NbCuGeSi (P4/nmm) by r2SCAN => Nb 4d orbital occupancy per atom 4.6, niobium 4d band centre (filled states only, Fermi level at zero) -2.93 eV, Cu 3d orbital occupancy per atom 9.7, copper 3d band centre (filled states only, Fermi level at zero) -3.84 eV, Ge 4s orbital occupancy per atom 1.3, germanium 4s band centre (filled states only, Fermi level at zero) -9.75 eV
V12IrGe3 (Pmmm, no. 47) by r2SCAN => reflectance at 450 nm 59 %, reflectance at 550 nm 63 %, reflectance at 633 nm 63 %, reflectance at 650 nm 64 %
BaCu2F6 (C2/m, no. 12) by r2SCAN+U => Cu–F nearest-neighbor distance 1.90 Å, Ba–F nearest-neighbor distance 2.60 Å
(100)-oriented α-sodium monouranate surface, 8.5 Å film by PBEsol => calculated lowest direct bandgap 1.636 eV
NaMg2NpO6 (R3, no. 146) by r2SCAN => Np 6d orbital occupancy per atom 1.8, Np 6d-band center vs. VBM (occupied states) -3.40 eV, Np 5f orbital occupancy per atom 3.5, Np 5f-band center vs. VBM (occupied states) -1.83 eV, O 2p orbital occupancy per atom 4.8, O 2p-band center vs. VBM (occupied states) -1.89 eV
ZrIr (Pm-3m, no. 221) by r2SCAN => ε′(633 nm) -4.3, Im(ε) at 633 nm 6.2
Mg2TeSe (P3m1), Te vacancy by r2SCAN+rVV10 with HSE06 band edges (remark: further charges may be stable) => zero-phonon line energy E_ZPL for capture of an electron by the defect with charge +1 1.38 eV, structural relaxation energy after a defect of charge +1 captures an electron 0.86 eV, mean phonon energy E_ph for capture of an electron by the +1 charge state 23 meV, Huang–Rhys factor S (lower bound, electron capture, q = +1) 37.2, classical nonradiative multiphonon (NMP) barrier for electron capture in charge state +1 0.08 eV, photoluminescence peak energy for radiative recombination of a conduction-band electron with the defect in charge state +1 0.52 eV
Cu10Zn4FeGe5S20 (C2) by r2SCAN => second-order elastic constant C11 131 GPa, second-order elastic constant C12 68.1 GPa, second-order elastic constant C13 49.7 GPa, second-order elastic constant C22 113 GPa, second-order elastic constant C23 69.6 GPa, second-order elastic constant C33 131 GPa
Pb2GdAl3O8 (Pn-3m, no. 224) by r2SCAN => m_e* (DOS) 1.3 m_0, effective density of states at the conduction band edge at 300 K 3.7e+19 cm^-3, E(next same-spin CB) − E(lowest CB) 0.00 eV, spin splitting between the conduction band edges 0.03 eV, hole eff. mass 2.9 m_0, m*_DOS,h 4.1 m_0
Ir(100) deposited on InGaP2(112) [zincblende (110)] by r2SCAN+rVV10 (remark: this method failed a lab check: work of separation) => ideal work of separation 3.96 J/m²
HfZrCTe (P-6m2) by r2SCAN => basal-plane ρ_e-ph at 300 K 15.44 uOhm cm, phonon contribution to the c-axis resistivity at 300 K 23.52 uOhm cm, electron-phonon coupling constant λ 0.178, conduction-electron mean free path at 300 K 17.27 nm
LaNiSn2 (Cmcm, no. 63) by r2SCAN => density of states at the Fermi level with spin-orbit coupling 0.47 per eV per atom